First-principles data

r2SCAN+rVV10 run on monoclinic Pb₄MgSeS₄ (C2/m) finished: magnetic moment = 0.00 μB per formula unit
r2SCAN+U run on tetragonal Cu₂(NH₃)₄SO₄ (I4̄2d) finished: magnetic moment = 0.00 μB per formula unit
r²SCAN run on monoclinic Ba₂GdBiO₆ (C2/m) finished: magnetic moment = 0.00 μB per formula unit
r2SCAN+rVV10 run on monoclinic FeNb₂TeS₅ (Cm) (remark: another spin order may be lower) finished: magnetic moment = 2.39 μB per formula unit